Simulation summary

formula, symmetry, system, functional, remark, energy of formation [eV/atom], observed
MnS₂, Pnnm, -, r²SCAN, -, -0.62, MnS2 (Pa-3): formation enthalpy -53.5 kcal/mol (298 K)
CrNTi₂, P3̄m1, -, r²SCAN, -, -0.89, -
Al₄Cu₃Pt, P4/mmm, -, rMS-RPBEl, doubtful: it includes the strain energy of another functional's geometry, -0.43, -
AuInSb, P3m1, -, SOGGA, doubtful: it includes the strain energy of another functional's geometry, -0.05, -
Na3OsO4, P2/c, -, r²SCAN, -, -1.60, -
YAgF4, P4/mmm, -, PBE0, -, -3.25, -
Bi₂InTe₄, R3̄m, -, optB86b-vdW, -, -0.23, -
CGe₂Sc₄, I4/mmm, -, r²SCAN, -, -0.89, -
Hf₄InPd₅, P4/mmm, -, SevenNet-l3i5 (machine-learned potential), -, -0.64, -
GeI₄Mn, C2/m, -, r2SCAN+U+rVV10, -, -0.58, -
PtRh₅TaTi, Pmm2, -, GGA-PBEsol, -, -0.70, -
CdSSeZn, P6₃mc, -, PET-OMat-S (machine-learned potential), -, -0.68, -
C₁₆H₂₈MnN₁₀O₁₀, P1̄, -, r2SCAN+rVV10, -, -0.43, -
Ca2PtSb2, C2/m, -, r2SCAN+rVV10, -, -1.02, -
Ga₄Se₇Sr, C2/c, -, GGA-PBEsol, -, -0.77, -
AuIn₃Pd, P2/m, (1+1) SL, PET-OMat-S (machine-learned potential), -, -0.31, -
O₅RuY₂, P2₁/c, -, r2SCAN+rVV10, -, -2.90, -
Li2TaO3(OH), I-4, -, r²SCAN, -, -2.42, -
MgZn3S2Te2, R3m, -, LDA, -, -0.64, -
YAlTe3, Ama2, -, r2SCAN+rVV10, -, -1.07, -